orthorhombic Li2ZnGeO4 (lithium zinc germanate) (space group Pmn2_1)
functional: r²SCAN
largest component of the Pockels tensor: 1.42 pm/V
(n³r)_max: 7.92 pm/V
maximum n³r/ε with ε along the applied field: 1.12 pm/V

trigonal MgCO3 (magnesium carbonate) (space group P321)
functional: r²SCAN
largest component of the Pockels tensor: 0.63 pm/V
(n³r)_max: 2.80 pm/V
maximum n³r/ε with ε along the applied field: 0.38 pm/V

wurtz-stannite GaCd2AgS4
functional: r²SCAN
largest component of the Pockels tensor: 3.17 pm/V
(n³r)_max: 44.2 pm/V
maximum n³r/ε with ε along the applied field: 4.79 pm/V

tetragonal Mg2TiO4 (magnesium orthotitanate) (space group P4_122)
functional: r²SCAN
largest component of the Pockels tensor: 0.34 pm/V
(n³r)_max: 2.50 pm/V
maximum n³r/ε with ε along the applied field: 0.19 pm/V

orthorhombic HfAg2BaSe4 (space group I222)
functional: r²SCAN and r²SCAN+rVV10
largest component of the Pockels tensor: 5.58 pm/V
(n³r)_max: 99.5 pm/V
maximum n³r/ε with ε along the applied field: 7.64 pm/V

tetragonal Li8N2Se (space group I4_1md)
functional: r²SCAN
largest component of the Pockels tensor: 0.82 pm/V
(n³r)_max: 9.02 pm/V
maximum n³r/ε with ε along the applied field: 0.49 pm/V

RhSeF (space group P3m1)
functional: r²SCAN and r²SCAN+rVV10
largest component of the Pockels tensor: 7.04 pm/V
(n³r)_max: 221 pm/V
maximum n³r/ε with ε along the applied field: 20.0 pm/V

2H-molybdenum sulfide selenide (space group P6_3mc)
functional: r²SCAN and r²SCAN+rVV10
largest component of the Pockels tensor: 5.17 pm/V
(n³r)_max: 82.9 pm/V
maximum n³r/ε with ε along the applied field: 12.9 pm/V

rhombohedral AlGaZn3Se6 (space group R3)
functional: r²SCAN
largest component of the Pockels tensor: 3.51 pm/V
(n³r)_max: 54.6 pm/V
maximum n³r/ε with ε along the applied field: 5.64 pm/V

orthorhombic BiMgSr2P (space group Cmc2_1)
functional: r²SCAN and r²SCAN+rVV10
largest component of the Pockels tensor: 2.55 pm/V
(n³r)_max: 63.9 pm/V
maximum n³r/ε with ε along the applied field: 3.97 pm/V

monoclinic YTaP2O12S (space group Cc)
functional: r²SCAN
largest component of the Pockels tensor: 3.04 pm/V
(n³r)_max: 14.3 pm/V
maximum n³r/ε with ε along the applied field: 1.65 pm/V

triclinic Zr2ON2 (space group P1)
functional: r²SCAN
largest component of the Pockels tensor: 3.60 pm/V
(n³r)_max: 67.9 pm/V
maximum n³r/ε with ε along the applied field: 2.39 pm/V